DFT results

- La6SnSe5 (C2/m): r²SCAN+rVV10 width of the hyperbolic region 0.00 eV, mean ε2 over 800–2500 nm (interband only, no Drude term) 5.1
- Ni6AlSi (P4/mmm): OFR2 density 7.95 g/cm3, electronic density of states at the Fermi level N(EF) 0.72 per eV per atom
- Tl3PbPu2S6 (C2/m): r²SCAN+rVV10 calculated band gap of the insulating spin channel 1.93 eV
- amorphous In61Zn30Sn9 oxide: r²SCAN+rVV10 (remark: a learned potential made the glass; this method failed its lab check; its conductivities tend to be low) Allen-Feldman thermal conductivity at 300 K 0.803 W/m-K, coefficient of thermal diffusivity at 300 K 0.314 mm²/s
- CdHg3S3Se (R3m): SOGGA calculated energy band gap 0.00 eV
- In4AlAs2P3 (Imm2): DFT-r2SCAN V/N 25.6 Å³/atom
- NbPt3 (I4/mmm), neutral Pt-site vacancy (site 1 of 2), 36-site supercell, μ_Pt at the Pt-rich limit: DFT-PBEsol energy of formation 1.65 eV
- Fm-3m CaO(100) on P42/mmc PtS(101): r²SCAN+rVV10 work of separation (WoS) 1.04 J/m2, shortest nearest-neighbor distance across the interface 2.24 angstrom, interfacial dipole -2.21 eV
- Y4PSe3 (I4/mmm): DFT-r2SCAN interband imaginary permittivity ε″ at 3 eV 2.0, interband imaginary permittivity ε″ at 5 eV 7.7
- NbFe3Ni12 (Im-3m), double counting: fixed, bands: r2scan, kelvin: 600: r²SCAN+DMFT at 600 K with a fixed double counting, paramagnetic, with an assumed rate for phonons (remark: sensitive to the assumed scattering) paramagnetic-state thermoelectric power at 600 K from dynamical mean-field theory 25 μV K⁻¹
- amorphous Hf79La21 oxide: r²SCAN+rVV10 (remark: a learned potential made the glass) average BEC of Hf 4.88 e, average BEC of La 4.28 e, average BEC of O -2.51 e
- La3Pt2Au4 (C2/m): DFT-r2SCAN absorption cross section per unit volume of a small sphere in water from 400 to 700 nm 17 μm²/μm³, absorption cross section per unit volume of a small sphere in water from 700 to 1350 nm 7.9 μm²/μm³
- TaMo2Te4Se2 (R3m): r²SCAN+rVV10 (remark: metallic, and in good metals electrons carry most of the heat) B/G 1.47, longitudinal sound velocity 3.19 km s⁻¹, shear-wave speed cs 1.90 km s⁻¹, average elastic wave velocity vm 2.11 km s⁻¹, Debye temperature θD 216 K, minimum phonon thermal conductivity 0.46 W/m-K
- Ba2IrAl (R3m): DFT-HSE06 bulk modulus K 19 GPa
- Zr4Zn2O (C2/m): isotropic Eliashberg theory in PBEsol isotropic Eliashberg Tc 4.9 K
- Ti6VBi (Amm2): DFT-r2SCAN g(EF) 0.64 per eV per atom
- Ba2RhO4 (I4/mmm): DFT-r2SCAN Ba 5p electron count per atom (filled states) 5.9, barycentre of the filled part of the Ba 5p band referenced to the Fermi energy -11.44 eV, Rh 4d electron count per atom (filled states) 7.0, barycentre of the filled part of the Rh 4d band referenced to the Fermi energy -3.55 eV, O 2p electron count per atom (filled states) 5.1, barycentre of the filled part of the O 2p band referenced to the Fermi energy -2.86 eV
- AgNiPd2O6 (C2/m), at 600 K: r²SCAN+U percentage ratio of third-order to harmonic forces under classical thermal sampling 21, four-phonon share of heat-carrying phonon scattering in per cent 18, coherence contribution to lattice thermal conductivity in percent 15
- K3SrCe2O6 (C2/m): r²SCAN+U spontaneous magnetization 0.055 T, spin polarization P at the Fermi energy 100 %
- F-43m CuBr(100) on F-43m AlAs(100), fit 2: r²SCAN+rVV10 (remark: not checked against measurements) band offset VBM(film) − VBM(substrate) 1.07 eV, band offset CBM(film) − CBM(substrate) 0.27 eV
- Nd4Mg7Ge6 (C2/m): DFT-r2SCAN elastic tensor component C44 50.6 GPa, elastic tensor component C55 42.2 GPa, elastic tensor component C66 54.1 GPa, elastic tensor component C15 11.6 GPa, elastic tensor component C25 -7.4 GPa, elastic tensor component C35 -1.6 GPa
- NaLiGa2S4 (I-4): PET-OMAD-S (machine-learned potential) V/N 21.4 Å³/atom
- Ba2Pd7Al12 (P-6): DFT-r2SCAN elastic tensor component C11 134 GPa, elastic tensor component C12 77.9 GPa, elastic tensor component C13 76.4 GPa, elastic tensor component C33 167 GPa, elastic tensor component C44 37.5 GPa
- RuSn (Pm-3m): DFT-r2SCAN interband imaginary permittivity ε″ at 0.5 eV 59, interband imaginary permittivity ε″ at 0.75 eV 27, interband imaginary permittivity ε″ at 1 eV 24, interband imaginary permittivity ε″ at 1.25 eV 20, interband imaginary permittivity ε″ at 1.5 eV 18, interband imaginary permittivity ε″ at 2 eV 24
- CaCoGa5 (P4/mmm), (1 0 2)-oriented surface, non-spin-polarized: DFT-r2SCAN surface formation energy 0.97 J/m2
- YMg14Al (Amm2): DFT-r2SCAN modulus of elasticity in shear 18.3 GPa, elastic modulus (E) 47.9 GPa, Poisson's ratio (μ) 0.31, density 2.07 g/cm3, K 41.8 GPa, universal anisotropy index (5G_V/GR + KV/KR − 6) 1.3
- GeTe2 (P6_3mc): r²SCAN+D4 interlayer sliding barrier 0.95 meV/Å^2, energy barrier for interlayer sliding at the more resistant gap if two exist 0.95 meV/Å^2
- SrBi2O6 (P-31m): DFT-r2SCAN sum of the elastic compliance constants s11 and s12 at 0 K 4.62 1/TPa, s13(0 K) -2.66 1/TPa, s33(0 K) 15.4 1/TPa
- Mo4S7Te (P3m1), neutral S vacancy (site 3 of 7), 36-atom cell, from the pure elements: SOGGA11 (remark: doubtful: it includes the strain energy of another functional's geometry) energy of formation 2.49 eV
- ordered CdTe0.75Se0.25 (Pmm2): r²SCAN with spin–orbit coupling (remark: The undoped crystal's own electrons and holes change the coefficient by 10 μV/K or more up to 10¹⁸ per cm³ at 900 K, and the second set's often at heavier doping and lower temperature too. Those values hang on the gap, and on giving electrons and holes the same relaxation time. r2SCAN usually makes a gap too narrow. HSE06 gives these bands a gap of 1.16 eV) undoped a-axis Seebeck coefficient at 600 K -394 μV K⁻¹, undoped a-axis Seebeck coefficient at 900 K -268 μV K⁻¹, Sb (undoped, 600 K) -594 μV K⁻¹, Sb (undoped, 900 K) -398 μV K⁻¹, thermopower S (undoped, c direction, 600 K) -526 μV K⁻¹, thermopower S (undoped, c direction, 900 K) -349 μV K⁻¹
- LaZn3As3 (Pnma), Al substitutional on Zn, Wyckoff 4c, x = 0.05, y = 0.25, z = 0.77, in the chemical potential limit that most favors the defect: r²SCAN with HSE06 band edges (remark: further charges may be stable) formation energy at the VBM for charge state +1 0.00 eV, formation energy at the VBM for charge state 0 0.44 eV
- Li2SiF6 (P321), calculated at 300 K: DFT-r2SCAN ω at 50% κph accumulation 67 1/cm, ω at 90% κph accumulation 120 1/cm